Computed values

r2SCAN meta-GGA run on Zr₂CoGa₃ [Cm] finished: states at the Fermi level = 0.48 per eV per atom
r²SCAN-L run on TiRuSi2 [Pmn21] (remark: doubtful: it includes the strain energy of another functional's geometry) finished: energy of formation = -0.51 eV/atom
r²SCAN+U run on Ca₂TaMoO₆ [C2/m] finished: net moment = 0.00 μB/atom
r2SCAN meta-GGA run on CePdCuGe2 [I-4m2] finished: electrons per atom (filled shells, Ce 5d) = 2.2, band centre from the Fermi level (filled shells, Ce 5d) = -2.54 eV, electrons per atom (filled shells, Ce 4f) = 1.1, band centre from the Fermi level (filled shells, Ce 4f) = -0.43 eV, electrons per atom (filled shells, Pd 4d) = 9.3, band centre from the Fermi level (filled shells, Pd 4d) = -3.54 eV
r²SCAN+rVV10 run on AgSn2Sb2 [C2/m] finished: calculated band gap with spin-orbit coupling = 0.00 eV
r²SCAN+SOC run on Pd₇BiTe₂ [I4/mmm] finished: calculated band gap = 0.00 eV
r2SCAN meta-GGA run on ScCo on AlSb(001) finished: interface energy = 0.39 J/m²
r2SCAN meta-GGA run on AuTaS₃ [Pnma] finished: field gradient Vzz (Ta) = -21.8 ×10²¹ V/m², quadrupole coupling size (Ta) = 1671 MHz, highest NQR line (Ta) = 356 MHz
r²SCAN with spin–orbit coupling run on Hg₅SeS₄ [P3m1] (remark: The undoped crystal's own electrons and holes change the coefficient by 10 μV/K or more up to 10¹⁹ per cm³ at 300 K, up to 10²⁰ at 600 K and up to 10²⁰ at 900 K, and the second set's often at heavier doping and lower temperature too. Those values, of which some even have their sign reversed, hang on the gap, and on giving electrons and holes the same relaxation time. r2SCAN can close a real gap) finished: undoped Seebeck coefficient (300 K) = -99 μV/K, undoped Seebeck coefficient (600 K) = -88 μV/K, undoped Seebeck coefficient (900 K) = -81 μV/K
r2SCAN meta-GGA run on Y5PdZn4 [P4/mmm] finished: elastic constant (C11) = 112 GPa, elastic constant (C12) = 52.0 GPa, elastic constant (C13) = 50.1 GPa, elastic constant (C33) = 104 GPa, elastic constant (C44) = 41.5 GPa, elastic constant (C66) = 45.9 GPa
HSE06 hybrid DFT run on C14H19N3O3 [P-1] finished: calculated least direct gap = 4.29 eV, calculated band gap with spin-orbit coupling = 4.26 eV
r²SCAN shifted to the HSE06 gap run on YB3O6 [Pca21] finished: refractive index at 589 nm (along a) = 1.80, refractive index at 589 nm (along b) = 1.79, refractive index at 589 nm (along c) = 1.81
r2SCAN meta-GGA run on DyPdIn [P6̄2m], (112̄0) facet, top layer 2 In, then 3 Pd finished: work function = 3.96 eV
HSE06 hybrid DFT run on In₂Si₂O₇ (indium disilicate) [C2/m] finished: calculated least direct gap = 4.79 eV, calculated band gap with spin-orbit coupling = 4.72 eV
revTPSS run on Mn₃Pd₅ [P4/mmm], FM finished: net moment = 1.73 μB/atom
r2SCAN meta-GGA run on Pd₈AgSb₂ [Immm], 121Sb Mössbauer spectrum finished: isomer shift against InSb (Sb) = 1.82 mm/s, quadrupole coupling (Sb) = -0.95 mm/s, field gradient Vzz (Sb) = 2.17 ×10²¹ V/m², field gradient's asymmetry (Sb) = 0.79
r²SCAN+U+rVV10 run on MgMo₂O₄ [Fd3̄m] finished: largest atomic moment = 1.74 μB, magnetisation = 0.00 T, lead of parallel spins over the best other order = -229 meV per magnetic atom
r2SCAN meta-GGA run on TaRuBe [P6̄2m] finished: energy of formation = -0.55 eV/atom
r²SCAN+U run on Cs₄Np₃O₁₀ [I4/mmm] finished: net moment = 0.00 μB/atom
r2SCAN meta-GGA run on WPd₂Pt₃ [Cmmm] finished: permittivity at 633 nm (ε1) = 4.8, permittivity at 633 nm (ε2) = 45
r²SCAN+rVV10 run on Cs₂SrEuSb₂ [P4̄m2] finished: energy above hull = 2 meV/atom, cohesive energy = 2.90 eV/atom, density = 4.48 g/cm³, formation energy with spin-orbit coupling = -0.982 eV/atom
r²SCAN with HSE06 band edges run on KPt2S3 [R-3m], As on S's site finished: transition level above valence band (+1/0) = 0.59 eV, transition level below conduction band (+1/0) = 1.53 eV, transition level above valence band (0/-1) = 1.08 eV, transition level below conduction band (0/-1) = 1.04 eV
r2SCAN meta-GGA run on Mg₂Pd₃Au₄ [C2/m] finished: mean Bader charge (Mg) = 1.62 e, mean Bader charge (Pd) = -0.40 e, mean Bader charge (Au) = -0.51 e
PET-OMAD-S (machine-learned potential) run on CaCuSb [F-43m] finished: energy of formation = -0.64 eV/atom